Computed values

We ran RPBE on face-centered cubic lanthanum and found that its unit cell volume (4 atoms) is 155.9 Å³.
When Au3Al2GaTe6 (Cm) is calculated with PET-OMat-S (machine-learned potential), the unit cell volume (Z = 2) is 763.7 Å³.
When YFeGe (No. 129) is calculated with MACE-MPA-0 (machine-learned potential) (remark: doubtful: it relaxed to a cell whose proportions differ from the given one's by over 8%), the cell volume V (6 atoms) is 110.4 Å³.
When NaAlS2 (I-42d) is calculated with r2SCANh, the cell volume V (16 atoms) is 359.8 Å³.
When Ga4PBiSb2 (Pmm2) is calculated with DFT-PBEsol, the unit-cell volume is 214.9 Å³ and the number of atoms in the cell is 8.
We ran DFT-PBE on TiSnS4 (No. 119) and found that its conventional cell volume (12 atoms) is 293.8 Å³.
When Ba2CuZn4Ge3 (No. 115) is calculated with DFT-HSE06, the volume of the unit cell (10 atoms) is 215.1 Å³.
When TiSn2S4Se2 (No. 164) is calculated with rev-vdW-DF2, the cell volume V (9 atoms) is 205.3 Å³ and the volume per atom is 22.81 Å³.
We ran PET-OMat-S (machine-learned potential) on Zr4Al2CN (No. 149) and found that its cell volume V is 407.9 Å³ and its number of atoms in the cell is 24.
We ran DFT-PBE on Ba2SnTiO6 (No. 25) and found that its unit cell volume (10 atoms) is 140.8 Å³.
We ran DFT-r2SCAN on olivine-type Mg2SnS4 and found that its unit cell volume is 612.4 Å³ and its number of formula units Z is 4.
When YNiOs (No. 74) is calculated with DFT-r2SCAN, the volume of the unit cell (Z = 4) is 199.2 Å³.
When BaAgBi (No. 194) is calculated with PET-OMAD-S (machine-learned potential), the unit cell volume is 192.5 Å³ and the number of atoms in the cell is 6.
We ran DFT-PBEsol on TaAuCu (No. 187) and found that its volume of the conventional unit cell is 45.33 Å³ and its number of formula units Z is 1.
When CaInSn2N2 (No. 164) is calculated with r2SCAN+rVV10, the conventional cell volume (6 atoms) is 110.9 Å³ and the volume per atom is 18.48 Å³.
We ran DFT-r2SCAN on lithium beryllium phosphate (LiBePO4) (No. 33) and found that its unit cell volume (28 atoms) is 274.7 Å³.